Calculated properties

* VFeP (Pnma, No. 62): r2SCAN (remark: may be too low, without LO-TO splitting) highest phonon frequency ω_max 466 cm^-1